Simulation summary

Formula	Space group	System	Method	Remark	Result
C8H20N6NiS2	P-1	-	r2SCAN+rVV10	-	C45 -1.2 GPa; C46 -2.4 GPa; C56 0.6 GPa
Na$_3$SbSe$_4$	I$\bar{4}$2m, tetragonal	-	r2SCAN meta-GGA	-	minimum optical phonon frequency ω$_{min}$ at the Γ point (imaginary modes negative) 35.62 1/cm; ε$_∞$ (isotropic average) 3.870; zero-frequency electronic refractive index (directional average) 1.967; optical birefringence (extraordinary minus ordinary) 0.059
ZnMn2Se4	Fd-3m	-	r2SCAN meta-GGA	-	elastic shear modulus 19 GPa; modulus of elasticity 53 GPa
Au$_8$GeO$_8$Si	P$\bar{4}$, tetragonal	-	DFT (PBEsol)	doubtful: two programs disagree under PBEsol	ΔH$_f$ -0.51 eV atom⁻¹
Ga$_4$GeRu$_5$	P4/mmm, tetragonal	-	r2SCAN meta-GGA	-	elastic shear modulus 91.0 GPa; modulus of elasticity 241 GPa; Poisson coefficient 0.32; calculated density 10.5 g/cm3; bulk modulus 227 GPa; elastic anisotropy index Aᵁ 0.03
B$_4$NPSb$_2$	R3m, rhombohedral	-	DFT (PBEsol)	-	density of states N(E) averaged over approximately E$_F$ ± 0.2 eV 0.113 states/eV per atom
Na$_2$RbTe$_4$	C2/c, monoclinic	-	r2SCAN+rVV10	-	ω$_p$ 3.82 eV; √⟨v_F²⟩ 7.51 ×10⁵ m/s; electrical resistivity times electron MFP 29.0 ×10⁻¹⁶ Ω m²; ω$_p$,min 0.73 eV; maximum Drude plasma frequency 5.08 eV; electrical resistivity times electron mean free path (ρ·λ) for transport along the best axis 17.7 ×10⁻¹⁶ Ω m²
Hf$_3$O$_8$W	Immm, orthorhombic	-	vdW-DF2	doubtful: it includes the strain energy of another functional's geometry	ΔH$_f$ -3.39 eV atom⁻¹
zincblende GaP	-	negative charge carriers (e⁻)	HSE06 + SOC	-	thermopower at 900 K for a doping level of 1e+18 cm⁻³ -679 uV/K; thermopower at 900 K for a doping level of 1e+19 cm⁻³ -482 uV/K; thermopower at 900 K for a doping level of 1e+20 cm⁻³ -289 uV/K; thermopower at 900 K for a doping level of 1e+21 cm⁻³ -137 uV/K
crystalline W$_3$TiN$_4$/a-ZrO$_2$ gate stack, interfacial oxygen 4.5 nm⁻²	-	-	r2SCAN with HSE06 band edges	a learned potential made the glass; doubtful	Schottky barrier to the valence band 3.41 eV
NaHgBiF6	P3	-	DFT (PBEsol)	-	ΔH$_f$ -2.19 eV atom⁻¹
Li4DyEr3S8	R-3m	-	r2SCAN meta-GGA	-	formation energy relative to the convex hull 0.0 meV atom⁻¹; calculated density 4.92 g/cm3
AuBa$_4$Pd$_2$	I$\bar{4}$2d, tetragonal	-	r2SCAN meta-GGA	-	reflectivity (450 nm) 41 %; reflectivity (550 nm) 32 %; reflectivity (633 nm) 48 %; reflectivity (650 nm) 50 %
Ta/Cd$_2$SeTe (110) metal-semiconductor junction	-	-	r2SCAN meta-GGA	-	γ$_{int}$ 0.674 J m-2
Co(N2H5)2(SO4)2	P-1	-	r2SCAN+U+rVV10	-	pressure derivative of the band gap -39.2 meV/GPa; computed derivative of the band gap with respect to ln V 1.77 eV; computed volume deformation potential of the minimum direct band gap 1.76 eV; relative change in magnetic moment per unit volumetric strain, (dM/M)/(dV/V) 0.00; bulk modulus 45.1 GPa
MnO$_4$Y	I4$_1$/amd, tetragonal	-	r2SCAN+U	-	electron eff. mass (ab plane) 7.6 m_e; electron effective mass along the c axis 2.5 m_e